CuNi3FeLa in #187
functional: DFT (r2SCAN)
field gradient Vzz (Ni): -2.41 ×10²¹ V/m²
field gradient's asymmetry (Ni): 0.35
quadrupole coupling size (Ni): 9.46 MHz
highest NQR line (Ni): 4.82 MHz
field gradient Vzz (Cu): -4.54 ×10²¹ V/m²
field gradient's asymmetry (Cu): 0.00

amorphous Al90Mg10 oxynitride with 50% N
functional: r²SCAN+rVV10
remark: a learned potential made the glass; this method failed its lab check; its conductivities tend to be low
Allen-Feldman thermal conductivity at 300 K: 1.50 W/(m K)
thermal diffusivity at 300 K: 0.637 mm²/s

CoPtGeSi in #31
functional: HSEsol+SOC
density of states within about 0.2 eV of the Fermi level: 0.112 states/eV per atom

Be2SeS in P-4m2, (100) surface
functional: r²SCAN+rVV10
surface energy: 0.77 J/m²

Hg5S2SeTe2 in #12
functional: PET-OMat-S (machine-learned potential)
formation energy: 0.01 eV per atom

RuTa3S8 in Imm2
functional: hybrid DFT (HSE06)
calculated band gap: 0.00 eV

SnHgSr in #186
functional: r²SCAN+rVV10
shear modulus: 28 GPa
Young's modulus: 70 GPa

GaMnSi in #43, nonmagnetic calculation
functional: DFT (r2SCAN)
calculated band gap: 0.74 eV

cubic HfO2 (110) on a rhombohedral BaTiO3 (11-20) substrate
functional: r²SCAN+rVV10
work of separation: 1.88 J/m²
shortest distance across: 1.88 Å
interface dipole: 0.458 eV

NiCuF5 in #2, (001) facet, terminated by a half-occupied layer of NiF, with F beneath
functional: DFT (r2SCAN)
surface energy: 0.89 J/m²

RhNi2Ca2 in #71
functional: DFT (r2SCAN)
formation energy: -0.24 eV per atom

Zr5B4 in #47
functional: DFT (r2SCAN)
density: 6.32 g/cm³
energy above competing phases: 45 meV/atom
cohesive energy: 6.58 eV/atom
states at Fermi level: 0.59 per eV per atom

Bi2Zr6P in #189
functional: DFT (r2SCAN)
plasma energy (a): 2.0 eV
plasma energy (c): 2.8 eV

PtCu2Ho2Ba3O10 in #12
functional: r²SCAN+U
sizes of spin moments without 4f moments (with spin-orbit coupling, Cu): 0.67 μB

Gd2BaO4 in #62
functional: DFT (r2SCAN)
mean phonon frequency (Ba): 109 cm-1
mean phonon frequency (Gd): 137 cm-1
mean phonon frequency (O): 342 cm-1

W2Nb3Si3C in #193
functional: DFT (r2SCAN)
density: 9.76 g/cm³
energy above competing phases: -10 meV/atom
cohesive energy: 6.84 eV/atom
states at Fermi level: 0.54 per eV per atom